Simulation summary

- Fe$_3$Co$_4$Rh (space group P4/mmm, no. 123): r2SCAN width of hyperbolic range 0.00 eV, mean interband ε2 from 800 to 2500 nm 33